Formula  Space group  Theory  Remark  Magnetic moment [μB per atom]
GdHf2TaB6  Pm  r²SCAN  -  0.00
Be$_2$NiTa$_2$  P4/mbm  DFT-LDA  -  0.00
Tl$_3$BH$_4$Br$_2$  C222  r²SCAN+rVV10  -  0.00
CuBiTeBr$_2$  P3m1  HSEsol  -  0.00
Hg$_2$SrLi$_2$  I4/mmm  GGA-PBEsol  -  0.00
Ge$_2$SiSe$_3$  Cm  r²SCAN+rVV10  -  0.00
Th2TcCuSb4  P-4m2  GGA-PBEsol  -  0.00
Ga$_2$MgS$_4$  I$\bar{4}$  r²SCAN+rVV10  -  0.00
SbPO$_3$F$_4$  P3m1  r²SCAN+D4  -  0.00
CuLuTe$_2$  P2$_1$/m  r²SCAN  -  0.00
Pd$_7$Gd$_3$P$_4$  C2/m  r²SCAN  the magnetic order is undecided  0.00
BiNa$_2$O$_3$  C2  r²SCAN  -  0.00